rock-salt ScSe (space group Fm-3m) by DFT (r2SCAN) -> α²F-weighted log-average phonon energy from r2SCAN 8.0 meV, r2SCAN London penetration depth λ_L in the clean limit 51 nm, r2SCAN superconducting coherence length in the clean limit 31 nm, superconducting gap variation over the Fermi surface (r2SCAN) 62 %, depairing current density J_d of the defect-free crystal 123 MA/cm²